DFT results

Ti8C3N2 (R-3m) by DFT (r2SCAN) -> volume of the unit cell (hexagonal axes) 465.7 Å³, number of formula units Z 3
LiSi2N3 (Cmc2_1) by DFT (r2SCAN) -> volume of the unit cell 232.6 Å³, number of atoms in the cell 24, volume per atom 9.690 Å³